formula & symmetry & theory & remark & result \\
\hline
CsVO3 & Pbcm & LDA & - & conventional cell volume 351.4 Å³; number of atoms in the cell 20 \\
SnZrSe4 & #36 & rVV10 & - & conventional cell volume 658.4 Å³; number of formula units Z 4 \\
Al3CuFe2 & #123 & r²SCAN & doubtful & conventional cell volume (Z = 1) 75.72 Å³ \\
Y3Ba7S2 & #65 & MACE-MPA-0 (machine-learned potential) & - & conventional cell volume 1125 Å³; number of atoms in the cell 24; volume per atom 46.88 Å³ \\